| Compound | Space group | Method | Result |
|---|---|---|---|
| BaSrRh₂Co₂Sn₄ | Imma | r2SCAN meta-GGA | volume of the unit cell 868.9 Å³; number of formula units Z 4 |
| TiCu | Pmma | DFT (PBEsol) | volume of the unit cell (Z = 2) 54.66 Å³ |
| Ca₄OS₃ | Pmn2₁ | BEEF-vdW | volume of the unit cell 414.0 Å³; number of formula units Z 2; volume per atom 25.88 Å³ |
| SiSn | R-3m | PET-OMat-S (machine-learned potential) | volume of the unit cell (hexagonal axes) 662.1 Å³; number of formula units Z 12 |